Zn6CoSr (space group P4/mmm, no. 123) by LDA (remark: doubtful) => unit cell volume (8 atoms) 133.6 Å³
ReMo2NbS8 (space group P3m1, no. 156) by PBE+D3(BJ) => unit cell volume 209.4 Å³, number of formula units Z 1
B2 LaMg by PBEsol => unit cell volume (2 atoms) 59.70 Å³
GaScSr2SiO3 (space group P4/nmm, no. 129) by r2SCAN+rVV10 => unit cell volume 266.9 Å³, number of formula units Z 2
MoZrN2 (space group P-6m2, no. 187) by MACE-MPA-0 (machine-learned potential) => unit cell volume 44.93 Å³, number of atoms in the cell 4, volume per atom 11.23 Å³
SnZnBeGeP4 (space group I-4, no. 82) by HSE12s => unit cell volume 318.5 Å³, number of atoms in the cell 16
Cr3B2 (space group P4/mbm, no. 127) by r2SCAN => unit cell volume (10 atoms) 88.90 Å³, volume per atom 8.890 Å³
La2FeAlO6 (space group P4/mmm) by LDA => unit cell volume (10 atoms) 105.6 Å³
Ti3HfN2 (space group Amm2, no. 38) by PET-OMAD-S (machine-learned potential) => unit cell volume (12 atoms) 153.6 Å³, volume per atom 12.80 Å³
PbGe2 (space group Imm2, no. 44) by optB88-vdW => unit cell volume (Z = 4) 364.3 Å³, volume per atom 30.36 Å³
PbCs2F2Cl2 (space group I4/mmm, no. 139) by PET-MAD-S 1.6 (machine-learned potential) => unit cell volume 415.4 Å³, number of atoms in the cell 14
caesium triborate (CsB3O5) (space group P212121, no. 19) by r2SCAN => unit cell volume 506.2 Å³, number of formula units Z 4